DFT results

Formula  Symmetry  Theory  Remark  Result
Pd2SrSi2  I4/mmm, no. 139  PBEsol  without LO-TO splitting  highest Γ-point phonon frequency 314 1/cm
Pd2AgRbO4  I4/mmm, no. 139  r2SCAN  -  elastic shear modulus 29 GPa; Young's modulus 79 GPa